Calculated properties

r2SCAN meta-GGA predicts that Y3RuO7 [C2221] has an incompressibility of 147 GPa.

r2SCAN meta-GGA predicts that orthorhombic SrCaGe₂ [Pmc2₁, orthorhombic] has a L* of 73, a colour parameter a* of -7, a CIE b* of 4 and a CIELAB chroma C* of 8.

r2SCAN meta-GGA gives LiPO3 [P21/c] a r²SCAN energy gap without spin-orbit interaction of 6.45 eV.

r2SCAN meta-GGA predicts that orthorhombic BiMg₂VO₆(201) [Cmcm, orthorhombic] has a surface energy of 0.92 J/m2.